{"compound": "Sc4Al3", "space_group": "P6/mmm", "method": "r²SCAN", "ħω_p [eV]": 4.06, "√⟨v_F²⟩ [×10⁵ m/s]": 3.49, "product of electrical resistivity ρ and carrier mean free path λ [×10⁻¹⁶ Ω m²]": 11.1, "lowest plasma frequency ωp [eV]": 3.87, "largest intraband plasma frequency [eV]": 4.15, "figure of merit ρλ along the optimal transport axis [×10⁻¹⁶ Ω m²]": 10.7}
{"compound": "La2Sn3Bi3", "space_group": "Pmmm", "method": "r2SCAN+rVV10", "lightness in the CIE L*a*b* color space": 85, "CIELAB a*": 0.00, "colour coordinate b*": 2, "chroma C*": 2}
{"compound": "Y3Mg3CuGaAl", "space_group": "P-6", "method": "r²SCAN", "principal EFG component Vzz at the Y site [×10²¹ V/m²]": -5.00, "(Vxx − Vyy)/Vzz at the Y site": 0.87, "principal EFG component Vzz at the Mg site [×10²¹ V/m²]": 0.07, "(Vxx − Vyy)/Vzz at the Mg site": 0.41, "unsigned quadrupole coupling constant (QCC) of Mg [MHz]": 0.358, "highest NQR transition frequency for Mg [MHz]": 0.104}
{"compound": "tungsten gallium carbide (W2GaC)", "space_group": "P63/mmc", "system": "P = 1.5 GPa", "method": "r²SCAN", "DOS near EF (about ±0.2 eV) [states/eV per atom]": 0.498}
{"compound": "PdTeSe4", "space_group": "C2/m", "method": "r2SCAN+rVV10", "elastic stiffness constant C11 [GPa]": 42.1, "elastic stiffness constant C12 [GPa]": 6.9, "elastic stiffness constant C13 [GPa]": 9.0, "elastic stiffness constant C22 [GPa]": 99.8, "elastic stiffness constant C23 [GPa]": 21.9, "elastic stiffness constant C33 [GPa]": 38.8}
{"compound": "LaAu4In5", "space_group": "C2/m", "method": "r²SCAN", "principal EFG component Vzz at the La site [×10²¹ V/m²]": 3.30, "(Vxx − Vyy)/Vzz at the La site": 0.27, "unsigned quadrupole coupling constant (QCC) of La [MHz]": 16.4, "highest NQR transition frequency for La [MHz]": 3.50}
{"compound": "Ba2AgInO4", "space_group": "P4/mmm", "method": "r2SCAN's bands fitted to HSE06's (with spin-orbit coupling)", "band gap used in the calculation (HSE06 with spin-orbit coupling) [eV]": 2.48}
{"compound": "defect chalcopyrite cadmium gallium telluride", "space_group": "I-4", "method": "r2SCAN+rVV10", "√⟨u²⟩ per Cartesian component for Cd at 298 K [angstrom]": 0.134, "√⟨u²⟩ per Cartesian component for Ga at 298 K [angstrom]": 0.119, "√⟨u²⟩ per Cartesian component for Te at 298 K [angstrom]": 0.117}
{"compound": "NiPtCu", "space_group": "I4mm", "method": "r²SCAN", "unscreened Drude ħω_p [eV]": 6.23, "minimum unscreened plasma energy over polarizations [eV]": 5.98, "−ε1/ε2 at 633 nm": 0.55, "solar absorptance at zero transmittance [%]": 29, "visible transmittance T_vis at a film thickness of 10 nm [%]": 22, "energy width ΔE of the hyperbolic window [eV]": 0.00}
{"compound": "LaCuPCl", "space_group": "R-3m", "method": "r2SCAN+rVV10", "P 3p-band center vs. VBM (occupied states) [eV]": -2.81, "3p orbital population per Cl atom (occupied states)": 5.4, "Cl 3p-band center vs. VBM (occupied states) [eV]": -4.70}
{"compound": "copper gallium sulfide (Cu2GaS3)", "space_group": "Cc", "method": "r2SCAN+DMFT at 600 K with a fixed double counting", "spectral weight on magnetic ions normalised to the total at the poorer edge of the DMFT energy gap, assigned 0 if there is no gap or a broad band sets it [%]": 0.00}
{"compound": "Ca2SCl2", "space_group": "P-3m1", "method": "CAM-B3LYP", "calculated band gap Eg [eV]": 7.79}
{"compound": "intermetallic Ca3MgAu2", "space_group": "Immm", "method": "r²SCAN", "principal EFG component Vzz at the Mg site [×10²¹ V/m²]": 0.47, "(Vxx − Vyy)/Vzz at the Mg site": 0.69, "unsigned quadrupole coupling constant (QCC) of Mg [MHz]": 2.27, "highest NQR transition frequency for Mg [MHz]": 0.633}
{"compound": "A15 V3Ir", "method": "r²SCAN", "elastic stiffness constant C11 [GPa]": 489, "elastic stiffness constant C12 [GPa]": 141, "elastic stiffness constant C44 [GPa]": 113}
{"compound": "intermetallic Mn2CoPb", "space_group": "F-43m", "method": "GGA-PBEsol", "formation energy from the elements [eV per atom]": 0.46}
{"compound": "Nb14MoGa", "space_group": "P4/mmm", "method": "r²SCAN", "unscreened Drude ħω_p [eV]": 5.48, "lowest bulk plasmon energy [eV]": 11.59, "−ε1/ε2 at 633 nm": 0.46, "solar absorptance at zero transmittance [%]": 31, "visible transmittance T_vis at a film thickness of 10 nm [%]": 20, "energy width ΔE of the hyperbolic window [eV]": 0.00}